1. KHSe (P4mm): r²SCAN+rVV10 magnetic moment per atom 0.00 μ_B/atom
2. AlGdO3 perovskite (Pnma): r²SCAN magnetic moment per atom 0.00 μ_B/atom
3. BaTiO3 (P4/mbm): r²SCAN magnetic moment per atom 0.00 μ_B/atom
4. SnMgBaS4 (I-4): vdW-DF-cx magnetic moment per atom 0.00 μ_B/atom
5. Al4As2O9 (Pbam): r²SCAN+rVV10 magnetic moment per atom 0.00 μ_B/atom
6. ReWNa2O6 (Fm-3m): r²SCAN magnetic moment per atom 0.00 μ_B/atom
7. BaPdH3 (Pm-3m): GGA-PBE magnetic moment per atom 0.00 μ_B/atom
8. ScGe (Cmcm): GGA-PBE magnetic moment per atom 0.00 μ_B/atom
9. CaFe2O4-type Ho2BaO4: r²SCAN (remark: 4f moments left out) magnetic moment per atom 0.00 μ_B/atom
10. AlMn3 (P2_1): r²SCAN magnetic moment per atom 0.00 μ_B/atom
11. Sn2Cs2Se2S3 (P-43m): r²SCAN magnetic moment per atom 0.00 μ_B/atom
12. layered perovskite VSr2O4: r²SCAN+rVV10 (remark: the magnetic order is undecided) magnetic moment per atom 0.14 μ_B/atom
13. CrLiGeO4 (Pnma): r²SCAN+U magnetic moment per atom 0.00 μ_B/atom
14. tetragonal MoSrO4: GGA-PBE magnetic moment per atom 0.00 μ_B/atom
15. Sr(BrO3)2·H2O (C2/c): r²SCAN magnetic moment per atom 0.00 μ_B/atom
16. Cu2LiP2 (I4/mmm): r²SCAN+rVV10 magnetic moment per atom 0.00 μ_B/atom